Co2Si(101)/LaScO3(100) interface; r2SCAN+rVV10 with HSE06 band edges (remark: this method failed a lab check: a barrier's change between two metals on one substrate); n-type SBH 2.22 eV; p-type SBH 3.62 eV
Fm-3m Co2MnGa(100) on P4/nmm LaSF(001); r2SCAN+rVV10 with HSE06 band edges (remark: this method failed a lab check: a barrier's change between two metals on one substrate); n-type SBH -0.0585 eV; p-type SBH 2.41 eV
PtCoO2(01-12)/InS(101) interface; r2SCAN+rVV10 with HSE06 band edges (remark: this method failed a lab check: a barrier's change between two metals on one substrate); n-type SBH 0.799 eV; p-type SBH 1.09 eV
fcc Co(100)/ZnSe(100) interface; r2SCAN+rVV10 with HSE06 band edges (remark: this method failed a lab check: a barrier's change between two metals on one substrate); n-type SBH 1.42 eV; p-type SBH 0.93 eV [experiment: Co on ZnSe: Schottky barrier for electrons 1.72 eV]
Cd(10-10)/KTaO3(110) interface; r2SCAN+rVV10 with HSE06 band edges (remark: this method failed a lab check: a barrier's change between two metals on one substrate); n-type SBH -0.229 eV; p-type SBH 3.66 eV
Zn(0001)/ilmenite-type CaSnO3(0001) interface; r2SCAN+rVV10 with HSE06 band edges (remark: this method failed a lab check: a barrier's change between two metals on one substrate); n-type SBH 1.39 eV; p-type SBH 3.42 eV
C2/m Ni3Sn4(001) on Fm-3m NaCl(100), fit 2; r2SCAN+rVV10 with HSE06 band edges (remark: this method failed a lab check: a barrier's change between two metals on one substrate); n-type SBH 2.53 eV; p-type SBH 4.16 eV
Pm-3m PdCu3(100) on Pca21 HfO2(100); r2SCAN+rVV10 with HSE06 band edges (remark: this method failed a lab check: a barrier's change between two metals on one substrate); n-type SBH 1.84 eV; p-type SBH 4.20 eV
Nb(110)/MgAl2O4(001) (spinel type) interface; r2SCAN+rVV10 with HSE06 band edges; n-type SBH 2.59 eV
SrMg(110)/trigonal GeO2(10-11) interface; r2SCAN+rVV10 with HSE06 band edges (remark: this method failed a lab check: a barrier's change between two metals on one substrate); n-type SBH 0.18 eV; p-type SBH 5.25 eV
Cu(001)/ZnO(11−20) (wurtzite type) interface; r2SCAN+rVV10 with HSE06 band edges; n-type SBH 0.21 eV [experiment: Cu on ZnO: Schottky barrier for electrons 0.45 eV (nonpolar face, vacuum cleaved, I-V)]
Fm-3m Co2MnGa(100) on P63mc BeO(10-10); r2SCAN+rVV10 with HSE06 band edges (remark: this method failed a lab check: a barrier's change between two metals on one substrate); n-type SBH 4.91 eV; p-type SBH 4.68 eV
Nb on AlGaAs2(110); r2SCAN with HSE06 band edges (remark: this method failed a lab check: a barrier's change between two contacts on one III–V crystal; this method failed a lab check: a barrier's change between two nitrides or other such compounds on Si or Ge); n-type SBH 0.643 eV; p-type SBH 1.10 eV
ScSb(100)/BaMgF4(010) interface; r2SCAN+rVV10 with HSE06 band edges (remark: this method failed a lab check: a barrier's change between two metals on one substrate); n-type SBH 2.22 eV; p-type SBH 7.24 eV
Ti5Te4(110)/InTaO4(010) interface; r2SCAN+rVV10 with HSE06 band edges (remark: this method failed a lab check: a barrier's change between two metals on one substrate); n-type SBH 1.05 eV; p-type SBH 4.31 eV
P63/mmc Be(0001) on Pm-3m SrZrO3(100); r2SCAN+rVV10 with HSE06 band edges (remark: this method failed a lab check: a barrier's change between two metals on one substrate); n-type SBH 1.46 eV; p-type SBH 3.39 eV
Cr(110)/Mg2Si(110) interface; r2SCAN+rVV10 with HSE06 band edges (remark: this method failed a lab check: a barrier's change between two metals on one substrate); n-type SBH -0.260 eV; p-type SBH 0.798 eV
Cr contact to AlN(000-1); r2SCAN with HSE06 band edges (remark: this method failed its lab check); n-type SBH 2.12 eV; p-type SBH 3.49 eV
Fm-3m Pt(100) on Cmcm Ta3N5(023); r2SCAN+rVV10 with HSE06 band edges (remark: this method failed a lab check: a barrier's change between two metals on one substrate); n-type SBH 0.75 eV; p-type SBH 1.49 eV
TiAl on AlSb(001); r2SCAN with HSE06 band edges (remark: this method failed a lab check: a barrier's change between two contacts on one III–V crystal; this method failed a lab check: a barrier's change between two nitrides or other such compounds on Si or Ge); n-type SBH 0.99 eV; p-type SBH 0.58 eV
monolayer SnS on Td-MoTe2; r2SCAN+rVV10 with HSE06 band edges (remark: this method failed a lab check: a barrier's change between two contacts, against spectra); n-type SBH 1.587 eV; p-type SBH 0.551 eV
W2C(101)/La2O2Te(101) interface; r2SCAN+rVV10 with HSE06 band edges (remark: this method failed a lab check: a barrier's change between two metals on one substrate); n-type SBH 0.636 eV; p-type SBH 1.98 eV
CuPd(110)/HfO2(001) (tetragonal zirconia structure) interface; r2SCAN+rVV10 with HSE06 band edges; n-type SBH 2.07 eV
MoB2(10-11)/Te(10-10) interface; r2SCAN+rVV10 with HSE06 band edges (remark: this method failed a lab check: a barrier's change between two metals on one substrate); n-type SBH 0.278 eV; p-type SBH 0.134 eV